Computed values

When half-Heusler TiPtSn (space group F-43m) is calculated with DFT (PBEsol), the unit cell volume (Z = 4) is 233.3 Å³.
When Ag₅Si (space group Amm2, orthorhombic) is calculated with r2SCAN meta-GGA, the cell volume V is 202.9 Å³ and the number of atoms in the cell is 12.
We ran BEEF-vdW on Pd₄W (space group I4/m, tetragonal) and found that its unit cell volume is 154.2 Å³, its number of formula units Z is 2 and its volume per atom is 15.42 Å³.
When In₈Cu₄La (space group I4/mmm, tetragonal) is calculated with r2SCAN meta-GGA, the cell volume V (Z = 2) is 528.8 Å³ and the volume per atom is 20.34 Å³.
When Ni7O8 (space group C2/m) is calculated with r²SCAN+U, the volume of the unit cell (Z = 2) is 284.7 Å³ and the volume per atom is 9.490 Å³.
We ran r²SCAN+rVV10 on Zr₂ONCl₂ (space group R3m, rhombohedral) and found that its unit cell volume (hexagonal axes) is 311.9 Å³ and its number of formula units Z is 3.
When In₂Pt₆H (space group Fm3̄m, cubic) is calculated with r2SCAN meta-GGA, the conventional cell volume (36 atoms) is 528.8 Å³.
When NaCl-type ZrAs is calculated with SCAN, the volume of the conventional unit cell (Z = 4) is 161.4 Å³.